r2SCAN meta-GGA predicts that Mg<sub>2</sub>NiAu<sub>4</sub> (space group I4/mmm, No. 139) has an average atomic basin volume of magnesium from Bader analysis of 5.7 Å^3, an average atomic basin volume of nickel from Bader analysis of 13.8 Å^3 and an average atomic basin volume of gold from Bader analysis of 24.0 Å^3.

HSE06+SOC predicts that electrons in MgSc2SnO6 (space group R3) has a thermopower at 300 K for a doping level of 1e+18 cm⁻³ of -410 uV/K, a thermopower at 300 K for a doping level of 1e+19 cm⁻³ of -219 uV/K and a thermopower at 300 K for a doping level of 1e+20 cm⁻³ of -73 uV/K.

r2SCAN+SOC predicts that TlAlSe<sub>2</sub> (space group I4/mcm, No. 140) (remark: The undoped crystal's own electrons and holes change the coefficient by 10 μV/K or more up to 10¹⁸ per cm³ at 600 K and up to 10¹⁹ at 900 K, and the second set's often at heavier doping and lower temperature too. Those values hang on the gap, and on giving electrons and holes the same relaxation time. r2SCAN usually makes a gap too narrow. HSE06 gives these bands a gap of 0.79 eV) has an undoped conductivity σ along lattice vector a divided by scattering time τ at 600 K of 0.010 ×10¹⁸ per Ω m s, an undoped conductivity σ along lattice vector a divided by scattering time τ at 900 K of 0.13 ×10¹⁸ per Ω m s, an intrinsic σ/τ along c at 600 K of 0.013 ×10¹⁸ per Ω m s and an intrinsic σ/τ along c at 900 K of 0.19 ×10¹⁸ per Ω m s.

r2SCAN+rVV10 gives CuZn2GaTe4 (space group I-42m) (at 600 K) a phonon frequency at which cumulative κ<sub>lat</sub> reaches 50% of the total of 33 cm⁻¹ and a phonon frequency at which cumulative κ<sub>lat</sub> reaches 90% of the total of 75 cm⁻¹.

PET-OMat-S+D3(BJ) (machine-learned potential) gives InAl5AsSb5 (space group P3m1) (at 6 GPa) a frequency of the lowest Γ-point optical mode (negative values denote imaginary frequencies) of 18.59 cm⁻¹.

r2SCAN meta-GGA gives Hf<sub>2</sub>Ga (space group P6<sub>3</sub>/mmc, No. 194) an absorption cross section per unit volume of a small sphere in water from 400 to 700 nm of 12 μm²/μm³ and an absorption cross section per unit volume of a small sphere in water from 700 to 1350 nm of 5.4 μm²/μm³.

r2SCAN meta-GGA predicts that Zr3RhCu2 (space group P4/mmm) has a ΔH<sub>f</sub> of -0.35 eV/atom.

r2SCAN meta-GGA gives La<sub>4</sub>Cu<sub>2</sub>Ag<sub>5</sub> (space group P2/m, No. 10) a La 5d partial density of states at the Fermi level per eV per La atom of 1.25, a La 4f partial density of states at the Fermi level per eV per La atom of 0.13, a Cu 3d partial density of states at the Fermi level per eV per Cu atom of 0.080 and an Ag 4d partial density of states at the Fermi level per eV per Ag atom of 0.041.

SevenNet-l3i5 (machine-learned potential) gives Mg<sub>4</sub>GaSn (space group P4/mmm, No. 123) a frequency of the lowest Γ-point optical mode (negative values denote imaginary frequencies) of 79.67 cm⁻¹.

r2SCAN+rVV10 shifted to the HSE06 gap gives C<sub>4</sub>H<sub>14</sub>Br<sub>2</sub>N<sub>2</sub>O (space group C2/c, No. 15) a refractive index in the long-wavelength limit of 1.68, an ε<sub>∞</sub> of 2.81, a refractive index at 589 nm of 1.70, a static electronic birefringence of 0.047, a birefringence at 589 nm of 0.050 and a V<sub>d</sub> of 46.

r2SCAN meta-GGA gives CaLa<sub>2</sub>Mg<sub>5</sub> (space group I4/mmm, No. 139) an unscreened Drude plasma energy of 3.11 eV, a lowest of the three principal unscreened plasma energies of 2.64 eV, a ħω of the lowest plasmon of 10.54 eV, a plasmonic quality factor −ε<sub>1</sub>/ε<sub>2</sub> at 633 nm of 0.45, a total solar absorptance of an opaque surface of 36 % and a luminous transmittance of a 10 nm thick film of 28 %.

r2SCAN meta-GGA gives Ca<sub>7</sub>In<sub>3</sub>N<sub>2</sub> (space group Cmmm, No. 65) an unscreened Drude plasma energy of 3.26 eV, a lowest of the three principal unscreened plasma energies of 2.39 eV, a ħω of the lowest plasmon of 10.74 eV, a total solar absorptance of an opaque surface of 59 %, a luminous transmittance of a 10 nm thick film of 37 % and a width of the energy range where the principal components of Re ε differ in sign of 0.19 eV.